Within PBEsol, Hf$_3$Fe$_2$Ni (P4/mmm) is found to have an E$_{form}$ of -0.4 eV per atom. Within HSEsol, Na2MnGe2Se6 (I4/mcm) (remark: in its own antiferromagnetic order) is found to have a magnetization M of 0.0 Bohr magnetons per atom. Holes in TiS2 (P63mc) was studied in r²SCAN with spin–orbit coupling (remark: The undoped crystal's own electrons and holes change the coefficient by 10 μV/K or more up to 10¹⁸ per cm³ at 300 K, up to 10²⁰ at 600 K and up to 10²⁰ at 900 K, and the second set's often at heavier doping and lower temperature too. Those values hang on the gap, and on giving electrons and holes the same relaxation time. r2SCAN usually makes a gap too narrow. HSE06 gives these bands a gap of 0.68 eV), where its S (900 K, doping 1e+18 cm⁻³) equals 61 μV/K, its S (900 K, doping 1e+19 cm⁻³) equals 71 μV/K, its S (900 K, doping 1e+20 cm⁻³) equals 140 μV/K and its S (900 K, doping 1e+21 cm⁻³) equals 101 μV/K. Within TASK, Ba2AuSb (R-3m) is found to have a theoretical minimum direct band gap of 1.744 eV. Within r²SCAN, Au$_4$Si (Im$\bar{3}$m) is found to have a density of states at the Fermi energy of 0.077 per eV per atom. Within r²SCAN+SOC, a substitutional tantalum impurity at the titanium site in Ti$_2$FePt (P4/mmm) (substituted fraction x = 1/16) is found to have a density of states within about 0.4 eV of the Fermi energy of 0.793 states/eV per atom. Li$_2$UTa$_3$N$_6$ (C2/m) was studied in r²SCAN, where its E$_{form}$ equals -1.4 eV per atom. Within SevenNet-l3i5 (machine-learned potential), Co$_3$PtNi$_2$ (P3m1) is found to have a lowest optical phonon frequency at Γ (imaginary shown as negative) of 48.17 cm⁻¹. Within r²SCAN, Y$_3$Cu$_7$Zn$_2$ (R$\bar{3}$m) is found to have an imaginary part of the interband dielectric function at 0.5 eV of 111, an imaginary part of the interband dielectric function at 0.75 eV of 79, an imaginary part of the interband dielectric function at 1 eV of 38, an imaginary part of the interband dielectric function at 1.25 eV of 31, an imaginary part of the interband dielectric function at 1.5 eV of 26 and an imaginary part of the interband dielectric function at 2 eV of 12. CaScAs (I4/mmm) was studied in PBEsol, where its bulk modulus B equals 59 GPa. The (011) surface of La$_3$Gd$_5$O$_{12}$ (I2$_1$2$_1$2$_1$) (GdO$_2$ termination above O and 2 La, from the bulk band edges) was studied in r²SCAN, where its VBM depth below vacuum equals 4.6 eV. Within r²SCAN, Mg$_4$HfN$_4$ (P$\bar{3}$) is found to have a theoretical direct gap E$_g$^dir of 1.58 eV. SrZrTeO$_6$ (P$\bar{3}$1c) was studied in GW (G₀W₀@r²SCAN), where its theoretical direct gap E$_g$^dir equals 5.80 eV, its Z(VBM) equals 0.77, its spectral weight of the quasiparticle peak at the CBM equals 0.83, its theoretical E$_g$^SOC equals 5.72 eV and its theoretical smallest same-k valence-to-conduction gap with SOC equals 5.79 eV. The (100) surface of Ru2Si (Pnma) (ending in Ru over Ru and Si) was studied in r²SCAN, where its outward shift δz of outer Ru atoms with respect to mid-slab equals -0.38 Å. The (010) surface of ScMoB$_2$ (Amm2) (9.7 Å thin film) was studied in HSE06, where its density of states within about 0.2 eV of the Fermi energy equals 0.455 states/eV per atom. Within r²SCAN, the (101) surface of SrMg$_2$PtAu (I4mm) (Mg termination above Au and, on the other side, Sr termination above Mg) is found to have an average surface formation energy of 0.96 J/m2 and a mean tensile surface stress τ (in-plane average) of 0.6 N/m. Ti$_4$FeZn$_3$ (P4/mmm) was studied in r²SCAN, where its bare plasma frequency ω$_{pl}$ equals 2.75 eV, its √⟨v_F²⟩ equals 3.65 ×10⁵ m/s, its interconnect figure of merit ρλ equals 25.1 ×10⁻¹⁶ Ω m², its ω$_p$,min equals 0.69 eV, its plasma frequency along the direction where it is highest equals 3.34 eV and its product of bulk resistivity and mean free path (ρ$_{0λ}$) along the optimal axis equals 17.2 ×10⁻¹⁶ Ω m². Within r²SCAN, SrAgScSe$_3$ (P2$_1$/m) is found to have an average volume per atom of 24 A^3/atom. C$_6$H$_{12}$K$_2$MnN$_8$O$_{16}$ (P$\bar{1}$) was studied in r²SCAN with spin–orbit coupling, where its magnetic anisotropy energy density equals 0.015 MJ/m³, its magnetocrystalline anisotropy (MCA) equals 0.044 meV per magnetic atom and its magnetic polarization J (spin only) equals 0.13 T. The (100) surface of TaCo$_4$Al$_3$ (I4/mmm) (8.2 Å thin film) was studied in PET-OMat-S (machine-learned potential), where its specific surface energy equals 1.9 J/m2. CaIn$_3$ (Pm$\bar{3}$m) was studied in HSE06 (remark: doubtful: it includes the strain energy of another functional's geometry), where its E$_{form}$ equals -0.3 eV per atom. A substitutional sulfur impurity at the fluorine site in CsAu$_2$F$_7$ (C2/c) (Wyckoff 4e, x = 0, y = 0.68, z = 0.25) was studied in r²SCAN with HSE06 band edges, where its emission FWHM at 300 K for hole capture in charge state -1 equals 0.41 eV. Within r²SCANh, cadmium telluromolybdate (CdMoTeO$_6$) (P$\bar{4}$2$_1$m) is found to have an E$_{form}$ of -1.6 eV per atom. Sr$_3$Ir$_4$Zn$_4$ (I$\bar{4}$3m) was studied in r²SCAN, where its dip position in the reflection spectrum equals 400 nm and its R at the reflectance dip equals 37 %. Within r²SCAN, V$_3$Cr$_2$Al (P4/mmm) is found to have a ħω_p (intraband, unscreened) of 2.64 eV, a lowest of the three principal unscreened plasma energies of 0.92 eV, a lowest plasmon energy ħω_pl of 17.05 eV, a total solar absorptance of an opaque surface of 44 %, a visible transmittance T$_{vis}$ at a film thickness of 10 nm of 14 % and a spectral width of the indefinite-permittivity range of 0.00 eV. Sn$_7$Ge$_4$Si (P3m1) (+0.8% (0001) biaxial strain) was studied in GFN1-xTB (tight binding), where its strain energy equals 0.915 meV atom⁻¹ and its mean biaxial stress (tension positive) equals 0.630 GPa. FeVSbO$_6$ (P4$_2$nm) was studied in r²SCAN+U, where its theoretical direct gap E$_g$^dir equals 1.66 eV. cubic lanthanum(110) with an orthorhombic YGe$_3$(010) overlayer was studied in r²SCAN+rVV10, where its minimum interfacial distance equals 2.94 Å and its ΔΦ (film relative to the substrate) equals 2.22 eV. Within r²SCAN, Pd$_7$Ag (Fm$\bar{3}$m) is found to have an average Bader volume per Pd atom of 15.3 Å3 and an average Bader volume per Ag atom of 14.6 Å3. NiInSe2 (Cc) was studied in r²SCAN, where its bulk modulus B equals 58 GPa. BaAu4Al8Ge (P4mm) was studied in r²SCAN, where its ħω_p (intraband, unscreened) equals 4.43 eV, its lowest of the three principal unscreened plasma energies equals 2.03 eV, its lowest plasmon energy ħω_pl equals 14.17 eV, its total solar absorptance of an opaque surface equals 41 %, its visible transmittance T$_{vis}$ at a film thickness of 10 nm equals 37 % and its spectral width of the indefinite-permittivity range equals 0.00 eV. HgGeSe (C2/m) was studied in r²SCAN with spin–orbit coupling (remark: The undoped crystal's own electrons and holes change the coefficient by 10 μV/K or more up to 10²⁰ per cm³ at 300 K, up to 10²⁰ at 600 K and up to 10²⁰ at 900 K, and the second set's often at heavier doping and lower temperature too. Those values, of which some even have their sign reversed, hang on the overlap, and on giving electrons and holes the same relaxation time. r2SCAN can close a real gap. HSE06 gives these bands no gap), where its smallest principal value of intrinsic σ/τ at 300 K equals 22 ×10¹⁸ per Ω m s, its smallest principal value of intrinsic σ/τ at 600 K equals 24 ×10¹⁸ per Ω m s and its smallest principal value of intrinsic σ/τ at 900 K equals 27 ×10¹⁸ per Ω m s.